Simulation summary

| crystal | symmetry | theory | remark | result |
|---|---|---|---|---|
| Ag2In2TiTe4 | P42/mcm | r2SCAN+rVV10 | - | volume of the conventional unit cell (18 atoms) 563.4 Å³ |
| VCdLi$_{2}$F$_{7}$ | No. 74 | PBE+U | - | volume of the conventional unit cell 571.6 Å³; number of atoms in the cell 44 |
| BiIrS | No. 29 | SevenNet-l3i5+D3(BJ) (machine-learned potential) | - | volume of the unit cell 231.4 Å³; number of formula units Z 4 |
| ZnAgAu$_{2}$ | No. 123 | rMS-RPBEl | - | unit cell volume 65.45 Å³; number of formula units Z 1 |
| Pb$_{4}$SSe$_{3}$ | No. 65 | M06-SX | - | unit cell volume 466.6 Å³; number of formula units Z 2 |
| Ag$_{2}$MgGd | No. 225 | r2SCAN | - | unit cell volume (Z = 4) 345.3 Å³; volume per atom 21.58 Å³ |
| B2 BeCu | - | PBEsol | - | unit-cell volume 18.90 Å³; number of atoms in the cell 2 |
| TiZnLi$_{2}$O$_{4}$ | No. 31 | r2SCAN | - | unit cell volume 176.6 Å³; number of atoms in the cell 16 |
| Nb$_{3}$As | No. 223 | r2SCAN | - | unit-cell volume 134.7 Å³; number of atoms in the cell 8; volume per atom 16.84 Å³ |
| ordered MnGa$_{0.5}$Al$_{0.5}$ | No. 123 | r2SCAN | doubtful | cell volume 55.97 Å³; number of atoms in the cell 4; volume per atom 13.99 Å³ |
| Hf$_{2}$GePtS$_{8}$ | No. 12 | r2SCAN | - | conventional cell volume (24 atoms) 516.4 Å³ |
| Zn$_{3}$CdS$_{2}$Te$_{2}$ | No. 35 | PBEsol | - | cell volume V 395.8 Å³; number of atoms in the cell 16 |
| HRhO$_{2}$ | No. 31 | HSE06+D3(BJ) | - | unit cell volume 73.18 Å³; number of atoms in the cell 8 |
| AlY | No. 63 | SevenNet-0 (machine-learned potential) | - | unit cell volume 193.3 Å³; number of atoms in the cell 8 |
| ReHfS$_{2}$Te$_{2}$ | No. 156 | vdW-DF | - | volume of the unit cell (6 atoms) 155.4 Å³ |
| Rb3NaAu2P2 | Pm | r2SCAN+rVV10 | - | unit-cell volume 228.6 Å³; number of atoms in the cell 8 |
| MoNbO$_{2}$F$_{4}$ | No. 2 | r2SCAN+U | - | cell volume V 252.0 Å³; number of atoms in the cell 16 |
| HfZrSi2O8 | I-4m2 | PBE | - | unit cell volume 265.7 Å³; number of formula units Z 2 |
| IrCr$_{5}$ | No. 65 | r2SCAN | - | cell volume (12 atoms) 160.4 Å³; volume per atom 13.37 Å³ |
| LiSbO$_{2}$ | No. 129 | MACE-MPA-0+D3(BJ) (machine-learned potential) | - | unit cell volume 104.0 Å³; number of atoms in the cell 8 |
| Al$_{4}$RuCoRh$_{2}$ | No. 166 | PET-OMat-S (machine-learned potential) | - | unit cell volume (hexagonal axes, Z = 3) 313.1 Å³ |
| Sn$_{3}$Sr$_{4}$O$_{10}$ | No. 139 | r2SCAN | - | volume of the unit cell 475.0 Å³; number of formula units Z 2 |
| HgCd$_{2}$Se$_{2}$Te | No. 8 | r2SCAN | - | unit-cell volume (Z = 4) 745.7 Å³ |
| PaAsTe | No. 129 | LDA | - | volume of the conventional unit cell (Z = 2) 143.5 Å³ |
| Nb3Mn2Pd | P4/mmm | PBEsol | - | volume of the conventional unit cell (Z = 1) 87.93 Å³ |
| MgBa$_{3}$Si$_{2}$O$_{8}$ | No. 164 | PBE0 | - | cell volume V (Z = 1) 198.5 Å³ |
| vanadium oxymonochloride | No. 59 | r2SCAN+rVV10 | - | unit cell volume 97.44 Å³; number of atoms in the cell 6; volume per atom 16.24 Å³ |
| ordered Si$_{0.5}$Ge$_{0.5}$ | No. 166 | PBEsol | - | conventional cell volume (hexagonal axes, 12 atoms) 255.8 Å³ |
| chromium dichloride | No. 58 | RPBE | it relaxed far from the starting structure | conventional cell volume (6 atoms) 229.9 Å³; volume per atom 38.31 Å³ |
| C$_{28}$H$_{26}$Cl$_{6}$N$_{4}$Pt | No. 2 | r2SCAN+rVV10 | - | volume of the conventional unit cell 713.1 Å³; number of formula units Z 1; volume per atom 10.97 Å³ |
| SnCl$_{3}$ | No. 148 | r2SCAN | - | volume of the unit cell (hexagonal axes) 745.9 Å³; number of formula units Z 6; volume per atom 31.08 Å³ |
| Fr$_{2}$Te | No. 225 | r2SCAN | - | volume of the unit cell (12 atoms) 757.3 Å³; volume per atom 63.11 Å³ |